Calculated properties

SnBeAg₂Se₄ (space group I4̄2m), Al-for-Sn substitution (Al(Sn)), in the growth environment that most promotes this defect | r2SCAN+rVV10 with HSE06 band edges (remark: further charges may be stable) | E_form (E_F at midgap) 0.25 eV
SnAg₂TeS₂ (space group Imm2), missing Sn atom (v(Sn)), in the growth environment that most promotes this defect | r2SCAN+rVV10 with HSE06 band edges | E_form (E_F at midgap) 1.22 eV
příbramite (CuSbSe2) (space group Pnma), F on Se's site, site 4c at 0.38 0.25 0.6, in the growth that favours it most | r2SCAN+rVV10 with HSE06 band edges | E_form (E_F at midgap) 1.25 eV
Cu2CdSnTeSe3 (space group Cm), N on Se's site, site 2a at 0.88 0 0.77, in the growth that favours it most | r2SCAN+rVV10 with HSE06 band edges | E_form (E_F at midgap) 2.82 eV